Formula, Space group, Theory, Remark, Result
FeSn₄, P4/mcc, PET-OMat-S (machine-learned potential), doubtful: it relaxed to a cell whose proportions differ from the given one's by over 8%, unit-cell volume (10 atoms) 237.3 Å³; volume per atom 23.73 Å³
Cu₃In₂S₁₀Sc₅, P3m1, r2SCAN+rVV10, -, unit-cell volume (Z = 1) 393.2 Å³
As₂₆AuIIn₂₆, R3m, HSEsol, -, "unit-cell volume (hexagonal axes, Z = 3) 4530 Å³"
Al₆CoCu₄Ru, P2/m, PBEsol, -, unit-cell volume 162.4 Å³; number of formula units Z 1